* RuCrO₄ (Cmmm): r2SCAN+U avg. Bader charge (Cr) 2.00 e, avg. Bader charge (Ru) 2.05 e, avg. Bader charge (O) -1.01 e
* In$_4$Mg$_7$Ca$_3$ (C2/m, No. 12): r2SCAN meta-GGA avg. Bader charge (Ca) 1.34 e, avg. Bader charge (Mg) 1.08 e, avg. Bader charge (In) -2.91 e